First-principles data

1. K3ReH6 (Fm-3m): r2SCAN (remark: other calculations of this phase find no net moment) total spin moment 2.0 μB per formula unit
2. CoRh (P4/nmm): HSE06 (remark: other calculations of this phase find no net moment) total spin moment 3.14 μB per formula unit
3. MgB10N10 (P3m1): r2SCAN total spin moment 0.00 μB per formula unit
4. MnFeTe2 (P-3m1): LDA (remark: another spin order may be lower) total spin moment 4.56 μB per formula unit
5. Rb4IrO4 (C2/m): vdW-DF-cx (remark: other calculations of this phase find no net moment) total spin moment 3.00 μB per formula unit
6. CsNaBi2O4 (C2): HSEsol total spin moment 0.00 μB per formula unit
7. UCdNAs (R-3m): PBEsol+SOC (remark: doubtful; another spin order may be lower) total spin moment 0.64 μB per formula unit
8. LaHfN3 (Pmmn): r2SCAN total spin moment 0.00 μB per formula unit
9. niobium oxide dichloride (C2): r2SCAN+rVV10 total spin moment 0.00 μB per formula unit
10. Hf4ZrS3 (P-6m2): r2SCAN total spin moment 0.00 μB per formula unit
11. PaO2(IO3) (Pna21): r2SCAN total spin moment 0.00 μB per formula unit
12. TaNiB2 (Pnma): PBE total spin moment 0.00 μB per formula unit
13. Sc5Ga2As (Amm2): r2SCAN total spin moment 0.00 μB per formula unit
14. Hf3GeSi5 (F222): r2SCAN total spin moment 0.00 μB per formula unit
15. PdV2O6 (R3): PBE+U (remark: another spin order may be lower) total spin moment 0.67 μB per formula unit
16. Cr4Te3Se5 (R3): r2SCAN (remark: another spin order may be lower) total spin moment 10.51 μB per formula unit
17. U2V2O11 (P21/c): r2SCAN total spin moment 0.00 μB per formula unit
18. ζ-niobium pentoxide: r2SCAN total spin moment 0.00 μB per formula unit
19. C15 SmRh2: r2SCAN (remark: 4f moments left out) total spin moment 0.00 μB per formula unit
20. CoIn (Pm-3m): PBEsol total spin moment 0.27 μB per formula unit
21. Re3Tc (P63/mmc): LDA total spin moment 0.00 μB per formula unit
22. VPd3 (Pm-3m): optB86b-vdW (remark: other calculations of this phase find no net moment) total spin moment 1.25 μB per formula unit
23. Zn2SnGeN4 (Pmn21): r2SCAN total spin moment 0.00 μB per formula unit
24. In13Ga3Sb22 (P3m1): r2SCAN+rVV10 total spin moment 0.00 μB per formula unit